First-principles data

| formula | space group | functional | result |
|---|---|---|---|
| trigonal PbCd₂Cl₆ | P-31m | r²SCAN shifted to the HSE06 gap with spin–orbit coupling | E_onset (direct absorption, α = 1/μm) 3.91 eV; theoretical excess of the optical onset over the energy gap 0.02 eV; E_onset (direct absorption, α = 10/μm) 4.18 eV; absorption coefficient at 589 nm from direct transitions 0.00 per μm; ideal solar cell efficiency for a 0.5 μm thick absorber with direct absorption only 0.1 % |
| Y3TaN4 | Cmmm | DFT (r2SCAN) | R(450 nm) 13 %; R(550 nm) 28 %; R(633 nm) 68 %; R(650 nm) 71 % |
| orthorhombic AsTe₃ | Cmmm | r²SCAN+rVV10 | bulk modulus B_0 63 GPa |
| tetragonal NiCoCrO₄ | P4₁22 | hybrid DFT (HSE06) | size of the largest magnetic moment inside any cobalt atomic sphere 2.88 μB; size of the largest magnetic moment inside any chromium atomic sphere 2.40 μB; size of the largest magnetic moment inside any nickel atomic sphere 1.64 μB; size of the largest magnetic moment inside any oxygen atomic sphere 0.11 μB |
| Ti2AuSi2 | P4/mbm | DFT (r2SCAN) | ε′(633 nm) 5.1; dielectric loss factor ε″ at 633 nm wavelength 22 |
| tetragonal mercury cobalt thiocyanate | I-4 | r²SCAN and HSE06 | maximum polar-mode LO frequency ω_LO 2193 1/cm |
| monoclinic ordered ZrBr₁.₅Cl₁.₅ | Pm | r²SCAN+rVV10 | n-type DOS effective mass 2.4 m0; effective density of states for electrons at T = 300 K 9.1e+19 cm⁻³; energy offset of the second conduction band from the first 0.18 eV; hole mass 0.26 m0; hole DOS effective mass 2.8 m0; valence band effective density of states N_v at 300 K 1.2e+20 cm⁻³ |
| monoclinic Nb₃₂N₃ | P2/m | DFT (r2SCAN) | average volume per atom 17.0 Å³/atom |